Calculated properties

- monoclinic Mg2Ge3 (No. 12): r2SCAN unit cell volume (10 atoms) 193.0 Å³
- KTiF2BrCl (I4/mmm): r2SCAN unit cell volume (24 atoms) 529.2 Å³, volume per atom 22.05 Å³
- trigonal Hf2Ni6Al (No. 164): r2SCAN unit cell volume 117.7 Å³, number of formula units Z 1
- trigonal Nb3Au2TlC2 (No. 156): r2SCAN+rVV10 volume of the unit cell (8 atoms) 123.1 Å³
- tetragonal Pb4CdS3Se2 (No. 107): r2SCAN-L volume of the unit cell (Z = 2) 535.5 Å³
- cubic BaSrScFeO6 (No. 216): r2SCAN+rVV10 (remark: not the ground state) cell volume 488.7 Å³, number of atoms in the cell 40, volume per atom 12.22 Å³
- hexagonal BaPtIn (No. 187): PBE unit cell volume (Z = 1) 91.18 Å³, volume per atom 30.39 Å³
- orthorhombic calcium peroxide (No. 63): MACE-MPA-0 (machine-learned potential) conventional cell volume (12 atoms) 175.4 Å³
- cubic Zr6Co16Ge7 (No. 225): r2SCAN volume of the unit cell 1550 Å³, number of formula units Z 4
- tetragonal dicopper antimonide (No. 129): revPBE unit cell volume 102.3 Å³, number of atoms in the cell 6
- trigonal Ba3Pt2 (No. 164): r2SCAN volume of the unit cell (Z = 1) 168.5 Å³
- InAl2B2N5 (Imm2): SOGGA11 unit cell volume (Z = 2) 181.8 Å³
- monoclinic Ti5NbO12 (No. 12): r2SCAN cell volume V 384.1 Å³, number of atoms in the cell 36, volume per atom 10.67 Å³
- monoclinic HfZr5CN5 (No. 8): r2SCAN volume of the conventional unit cell 291.4 Å³, number of formula units Z 2, volume per atom 12.14 Å³
- orthorhombic YZnSn (No. 46): SevenNet-0 (machine-learned potential) (remark: doubtful: it relaxed to a cell whose proportions differ from the given one's by over 8%) unit cell volume (12 atoms) 278.6 Å³, volume per atom 23.21 Å³
- tetragonal KLaZr2O6 (No. 123): PBE conventional cell volume 143.4 Å³, number of formula units Z 1, volume per atom 14.34 Å³
- Mg8PdPt2 (Immm): r2SCAN unit cell volume (22 atoms) 400.6 Å³
- rhombohedral NaYIn2Br6 (No. 146): PET-MAD-S 1.6 (machine-learned potential) unit cell volume (hexagonal axes, Z = 3) 1042 Å³
- orthorhombic InGaSb2 (No. 26): r2SCAN+rVV10 unit cell volume 251.4 Å³, number of formula units Z 2, volume per atom 31.43 Å³
- cubic VW (No. 227): PET-OMAD-S (machine-learned potential) volume of the unit cell (16 atoms) 230.3 Å³
- ScInN2 (P4/nmm): PBEsol unit-cell volume 95.23 Å³, number of formula units Z 2
- Ti4Si3Ge (Fmmm): r2SCAN conventional cell volume 475.0 Å³, number of formula units Z 4
- Mg4SSe3 (P-6m2): SCAN cell volume V 188.1 Å³, number of atoms in the cell 8
- cubic Cd2Si (No. 225): LDA unit-cell volume 247.5 Å³, number of atoms in the cell 12, volume per atom 20.63 Å³